First-principles data

Calculations on Cs3Hg2CdBr9 (space group P-3m1) with r²SCAN+rVV10 yield a ⟨q_Bader⟩(Cs) of 0.87 e, a ⟨q_Bader⟩(Hg) of 0.78 e, a ⟨q_Bader⟩(Cd) of 1.08 e and a ⟨q_Bader⟩(Br) of -0.58 e.